Q: What does r²SCAN+U give for trigonal chromium tungsten oxide (CrW<sub>2</sub>O<sub>6</sub>) (P3, no. 143)?
A: The unit cell volume is 294.0 Å³ and the number of formula units Z is 3.

Task: estimate the PET-MAD-S 1.6 (machine-learned potential) result for rhombohedral gallium sesquisulfide (R-3c, no. 167).
Answer: unit-cell volume (hexagonal axes) 544.5 Å³, number of formula units Z 6 and volume per atom 18.15 Å³

Q: What does MACE-MPA-0 (machine-learned potential) give for trigonal indium gallium aluminum nitride (In<sub>2</sub>GaAlN<sub>4</sub>) (P3m1, no. 156)?
A: The cell volume V is 216.5 Å³ and the number of formula units Z is 2.

Q: What does DFT (PBEsol) give for triclinic CoPt<sub>2</sub>Cu<sub>4</sub> intermetallic (P1, no. 1)?
A: The volume of the unit cell is 87.08 Å³, the number of atoms in the cell is 7 and the volume per atom is 12.44 Å³.

Task: estimate the SevenNet-l3i5 (machine-learned potential) result for rhombohedral calcium bismuth tin oxide (CaBi<sub>2</sub>SnO<sub>6</sub>) (R3, no. 146).
Answer: conventional cell volume (hexagonal axes) 458.9 Å³, number of formula units Z 3 and volume per atom 15.30 Å³

Task: estimate the OFR2 result for Cu2CdSiS4 (Pmn21).
Answer: conventional cell volume (16 atoms) 301.4 Å³

Q: What does DFT (r2SCAN) give for tetragonal NiRu<sub>3</sub>Ir<sub>12</sub> intermetallic (P4/mmm, no. 123)?
A: The conventional cell volume is 222.2 Å³, the number of atoms in the cell is 16 and the volume per atom is 13.89 Å³.

Task: estimate the PBE+D3(BJ) result for cubic bismuth monotelluride (F-43m, no. 216).
Answer: unit cell volume (8 atoms) 362.0 Å³

Q: What does DFT (PBEsol) give for hexagonal barium copper arsenide (BaCuAs) (P-6m2, no. 187)?
A: The cell volume (Z = 1) is 72.16 Å³.

Task: estimate the DFT (r2SCAN) result for 33R-silicon carbide (R3m, no. 160).
Answer: cell volume V (hexagonal axes, 66 atoms) 681.4 Å³

Task: estimate the r²SCAN+rVV10 result for trigonal Ni<sub>4</sub>Cu<sub>5</sub> intermetallic (P-3m1, no. 164).
Answer: volume of the conventional unit cell (Z = 1) 97.83 Å³

Q: What does PBE+D3(BJ) give for rhombohedral antimony(III) telluride (R-3m, no. 166)?
A: The unit cell volume (hexagonal axes, Z = 3) is 471.5 Å³ and the volume per atom is 31.43 Å³.

Task: estimate the DFT (r2SCAN) result for trigonal rubidium mercury bismuth fluoride (RbHgBiF<sub>6</sub>) (P312, no. 149).
Answer: unit cell volume (Z = 1) 189.6 Å³ and volume per atom 21.07 Å³

Task: estimate the DFT (LDA) result for NiAs-type titanium(II) sulfide.
Answer: unit cell volume 55.94 Å³ and number of atoms in the cell 4

Task: estimate the DFT (r2SCAN) result for monoclinic Sc<sub>2</sub>MoMn<sub>3</sub> intermetallic (C2/m, no. 12).
Answer: conventional cell volume 203.3 Å³ and number of formula units Z 2

Q: What does vdW-DF-cx give for trigonal iron oxide (Fe<sub>6</sub>O) (P-31m, no. 162)?
A: The volume of the unit cell (Z = 1) is 76.42 Å³ and the volume per atom is 10.92 Å³.